Computed values

r²SCAN gives monoclinic C2SY6 in C2/m an EFG tensor eigenvalue Vzz for C of 0.46 ×10²¹ V/m², a quadrupole asymmetry parameter for carbon of 0.54, an EFG tensor eigenvalue Vzz for S of 1.43 ×10²¹ V/m², a quadrupole asymmetry parameter for sulfur of 0.23, a S quadrupolar coupling magnitude of 2.40 MHz and a highest nuclear quadrupole resonance frequency of sulfur of 1.21 MHz.
r²SCAN gives AgAuZn4 in C2/m an EFG tensor eigenvalue Vzz for Ag of 3.69 ×10²¹ V/m² and a quadrupole asymmetry parameter for silver of 0.64.
r²SCAN predicts that rhombohedral BaPt9Sr2 in R-3m has an EFG tensor eigenvalue Vzz for Ba of 14.2 ×10²¹ V/m², a quadrupole asymmetry parameter for barium of 0.00, a Ba quadrupolar coupling magnitude of 81.1 MHz, a highest nuclear quadrupole resonance frequency of barium of 40.5 MHz, an EFG tensor eigenvalue Vzz for Sr of 0.90 ×10²¹ V/m² and a quadrupole asymmetry parameter for strontium of 0.00.
r²SCAN gives cubic Ba2CdO6Po in Fm-3m an EFG tensor eigenvalue Vzz for Ba of 0.00 ×10²¹ V/m², an EFG tensor eigenvalue Vzz for Cd of 0.00 ×10²¹ V/m², an EFG tensor eigenvalue Vzz for Po of 0.00 ×10²¹ V/m², an EFG tensor eigenvalue Vzz for O of 12.6 ×10²¹ V/m², a quadrupole asymmetry parameter for oxygen of 0.00 and an O quadrupolar coupling magnitude of 7.80 MHz.
r²SCAN predicts that orthorhombic CaGe2Sr in Pmc21 has an EFG tensor eigenvalue Vzz for Sr of 3.82 ×10²¹ V/m², a quadrupole asymmetry parameter for strontium of 0.10, a Sr quadrupolar coupling magnitude of 28.2 MHz, a highest nuclear quadrupole resonance frequency of strontium of 4.69 MHz, an EFG tensor eigenvalue Vzz for Ca of 1.86 ×10²¹ V/m² and a quadrupole asymmetry parameter for calcium of 0.27.
r²SCAN gives monoclinic AlO4Ru in P21/c an EFG tensor eigenvalue Vzz for Al of -0.33 ×10²¹ V/m², a quadrupole asymmetry parameter for aluminum of 0.32, an Al quadrupolar coupling magnitude of 1.17 MHz, a highest nuclear quadrupole resonance frequency of aluminum of 0.345 MHz, an EFG tensor eigenvalue Vzz for Ru of -5.69 ×10²¹ V/m² and a quadrupole asymmetry parameter for ruthenium of 0.98.
r²SCAN gives HoCrB4 in Pbam an EFG tensor eigenvalue Vzz for Cr of 2.33 ×10²¹ V/m², a quadrupole asymmetry parameter for chromium of 0.61, a Cr quadrupolar coupling magnitude of 8.46 MHz and a highest nuclear quadrupole resonance frequency of chromium of 4.48 MHz.
r²SCAN predicts that cubic Ba3Cu4Pd4 in I-43m has an EFG tensor eigenvalue Vzz for Ba of -12.1 ×10²¹ V/m², a quadrupole asymmetry parameter for barium of 0.00, a Ba quadrupolar coupling magnitude of 68.9 MHz, a highest nuclear quadrupole resonance frequency of barium of 34.5 MHz, an EFG tensor eigenvalue Vzz for Pd of -10.7 ×10²¹ V/m² and a quadrupole asymmetry parameter for palladium of 0.00.
r²SCAN gives WNi3Rh in P21/m an EFG tensor eigenvalue Vzz for W of -4.27 ×10²¹ V/m², a quadrupole asymmetry parameter for tungsten of 0.47, an EFG tensor eigenvalue Vzz for Rh of -1.75 ×10²¹ V/m² and a quadrupole asymmetry parameter for rhodium of 0.69.
r2SCAN+rVV10 predicts that monoclinic GeSb2Sr2 in P21/c has an EFG tensor eigenvalue Vzz for Ge of 9.43 ×10²¹ V/m², a quadrupole asymmetry parameter for germanium of 0.67, a Ge quadrupolar coupling magnitude of 44.7 MHz and a highest nuclear quadrupole resonance frequency of germanium of 7.17 MHz.
r2SCAN+rVV10 gives triclinic C24H22Na2O12P4 in P-1 an EFG tensor eigenvalue Vzz for Na of 0.71 ×10²¹ V/m², a quadrupole asymmetry parameter for sodium of 0.68, a Na quadrupolar coupling magnitude of 1.78 MHz and a highest nuclear quadrupole resonance frequency of sodium of 0.956 MHz.
r²SCAN predicts that cubic IrMnPd6 in Fm-3m has an EFG tensor eigenvalue Vzz for Mn of -0.14 ×10²¹ V/m², a quadrupole asymmetry parameter for manganese of 0.00, a Mn quadrupolar coupling magnitude of 1.08 MHz, a highest nuclear quadrupole resonance frequency of manganese of 0.324 MHz, an EFG tensor eigenvalue Vzz for Pd of -2.56 ×10²¹ V/m² and a quadrupole asymmetry parameter for palladium of 0.53.
r2SCAN+rVV10 gives orthorhombic Ba2MgScSe5 in Cmc21 an EFG tensor eigenvalue Vzz for Mg of 1.77 ×10²¹ V/m², a quadrupole asymmetry parameter for magnesium of 0.14, a Mg quadrupolar coupling magnitude of 8.49 MHz, a highest nuclear quadrupole resonance frequency of magnesium of 2.54 MHz, an EFG tensor eigenvalue Vzz for Sc of 1.96 ×10²¹ V/m² and a quadrupole asymmetry parameter for scandium of 0.92.
r²SCAN predicts that rhombohedral AgIrPd2Sc4 in R-3m has an EFG tensor eigenvalue Vzz for Pd of -1.95 ×10²¹ V/m², a quadrupole asymmetry parameter for palladium of 0.00, a Pd quadrupolar coupling magnitude of 31.1 MHz, a highest nuclear quadrupole resonance frequency of palladium of 9.33 MHz, an EFG tensor eigenvalue Vzz for Ag of -1.32 ×10²¹ V/m² and a quadrupole asymmetry parameter for silver of 0.00.
r2SCAN+rVV10 predicts that triclinic C4H13GaN2 in P-1 has an EFG tensor eigenvalue Vzz for Ga of -17.4 ×10²¹ V/m², a quadrupole asymmetry parameter for gallium of 0.59, a Ga quadrupolar coupling magnitude of 72.0 MHz and a highest nuclear quadrupole resonance frequency of gallium of 38.0 MHz.
r²SCAN gives orthorhombic AgF8Li2Ru in Cmmm an EFG tensor eigenvalue Vzz for Ru of 11.1 ×10²¹ V/m², a quadrupole asymmetry parameter for ruthenium of 0.16, a Ru quadrupolar coupling magnitude of 123 MHz and a highest nuclear quadrupole resonance frequency of ruthenium of 36.8 MHz.